Simulation summary

K2ZnSn in Cmcm by DFT-r2SCAN => conduction-band density-of-states effective mass 1.2 m_0, CB effective density of states at 300 K 3.1e+19 cm⁻³, energy separation to the next conduction band 0.62 eV, effective mass of a hole (m*h) 0.91 m_0, hole density-of-states effective mass 0.98 m_0, 300 K effective density of valence-band states NV 2.4e+19 cm⁻³
film of TiN(100) [Fm-3m] on CoAl2O4(100) [Fd-3m] by r2SCAN+rVV10 with HSE06 band edges (remark: this method failed a lab check: a barrier's change between two metals on one substrate) => barrier height ΦBn 2.24 eV, barrier height ΦBp 2.85 eV
orthorhombic BaSbO(BO3) in Pnma, #62, conduction-band electrons by r2SCAN+SOC => Seebeck coefficient S at T = 600 K and doping concentration 1e+18 cm⁻³ -652 uV/K, Seebeck coefficient S at T = 600 K and doping concentration 1e+19 cm⁻³ -455 uV/K, Seebeck coefficient S at T = 600 K and doping concentration 1e+20 cm⁻³ -264 uV/K, Seebeck coefficient S at T = 600 K and doping concentration 1e+21 cm⁻³ -117 uV/K
tetragonal GaCrGeO6 in P42nm, #102, temp. 600 K by r2SCAN+U => median mean free path of heat-carrying phonons 11 nm, median speed of heat-carrying phonons 4.3 km/s, median τ of heat-carrying phonons 2.0 ps
YHfSbO6 in P-31c, holes by r2SCAN+SOC (remark: The holes are so heavy that they may hop rather than move in bands, which the calculation assumes) => highest power factor normalised by the relaxation time at 300 K 26 ×10¹⁰ W/(m K² s), highest power factor normalised by the relaxation time at 600 K 30 ×10¹⁰ W/(m K² s), highest power factor normalised by the relaxation time at 900 K 28 ×10¹⁰ W/(m K² s)
trigonal Li2SnBr6 in P-31m, #162 by LDA+SOC => computed Eg (direct) 1.339 eV
cubic LuPb3 in Pm-3m, #221 by DFT-r2SCAN => 450 nm reflectance 67 %, 550 nm reflectance 71 %, 633 nm reflectance 74 %, 650 nm reflectance 74 %
tetragonal Gd2ThMg in P4/mmm, #123 by DFT-r2SCAN => principal component of the electric field gradient at the gadolinium site 2.15 ×10²¹ V/m², asymmetry parameter of the electric field gradient at Gd 0.02, magnitude of e²qQ/h at the Gd site 66.1 MHz, highest NQR transition frequency for Gd 33.1 MHz, principal component of the electric field gradient at the thorium site -2.73 ×10²¹ V/m², asymmetry parameter of the electric field gradient at Th 0.47